Simulation summary

compound  symmetry  method  linear specific heat coefficient γ [mJ/(mol K²)]
IrCo2PtAl4  R-3m  PBEsol+DMFT  30.944